According to r2SCAN meta-GGA, elpasolite-type Cs2AgInF6 has a ρ of 5.39 g/cc, an energy relative to competing phases of -24 meV atom⁻¹ and an E_coh of 3.83 eV atom⁻¹. According to r2SCAN+U+rVV10, CoTiI5 [Cmme] has a ρ of 4.57 g/cc and an energy relative to competing phases of 25 meV atom⁻¹. At the DFT (PBEsol) level, TiTaCu2 [P4/mmm] shows a ρ of 10.40 g/cc, a mean nearest-neighbor separation of 2.608 Å, a cell length a of 2.996 Å, a c of 6.333 Å and a ⟨d⟩ from the Cu site to its 14 NNs of 2.821 Å. According to r2SCAN meta-GGA, LiAlTiO4 [Imma] has a ρ of 3.55 g/cc, an energy relative to competing phases of 39 meV atom⁻¹ and an E_coh of 6.13 eV atom⁻¹. At the r2SCAN+U level, Li3Fe2As3O8 [Pm] shows a ρ of 4.34 g/cc. At the r2SCAN+rVV10 level, InPo [Pm-3m] shows a ρ of 8.85 g/cc, an E_coh of 2.58 eV atom⁻¹ and a density of states at the Fermi level of 0.67 per eV per atom. At the DFT (PBE) level, PtCdIn [I4/mmm] shows a ρ of 10.42 g/cc, an energy relative to competing phases of 8 meV atom⁻¹, an E_coh of 3.25 eV atom⁻¹ and a density of states at the Fermi level of 0.39 per eV per atom. At the DFT (PBE) level, Cs3Cu3As2 [R-3m] shows a ρ of 4.86 g/cc, an energy relative to competing phases of -12 meV atom⁻¹ and an E_coh of 2.61 eV atom⁻¹. At the r2SCAN meta-GGA level, K2BaGeS4 [C2] (spin polarization neglected) shows a ρ of 3.12 g/cc and an E_coh of 3.84 eV atom⁻¹. According to rev-vdW-DF2, CaSb2Te4 [R-3m] has a ρ of 5.70 g/cc and an energy relative to competing phases of 36 meV atom⁻¹. At the r2SCAN meta-GGA level, K6Zn2O5 [C2/m] shows a ρ of 2.89 g/cc, an energy relative to competing phases of 13 meV atom⁻¹ and an E_coh of 3.12 eV atom⁻¹. At the r2SCAN+rVV10 level, ZrTi2S6 [P21/m] shows a ρ of 3.42 g/cc, an energy relative to competing phases of 15 meV atom⁻¹ and an E_coh of 5.40 eV atom⁻¹. According to r2SCAN+U, sodium iron trifluoride (NaFeF3) [Cmcm] has a ρ of 3.85 g/cc and an energy relative to competing phases of 7 meV atom⁻¹. At the DFT (PBEsol) level, LuAP (LuAlO3) [R-3] shows a ρ of 7.44 g/cc. Experimentally, LuAlO3 (Pnma) has a density of 8.4 g/cm³ (298 K, Ce-activated). According to r2SCAN+rVV10, ZnBe2Cl6 [Ccce] has a ρ of 2.64 g/cc, an energy relative to competing phases of 10 meV atom⁻¹ and an E_coh of 3.53 eV atom⁻¹. According to r2SCAN+rVV10, LiSbO2 [C2/c] has a ρ of 4.43 g/cc, an energy relative to competing phases of 57 meV atom⁻¹ and an E_coh of 4.25 eV atom⁻¹.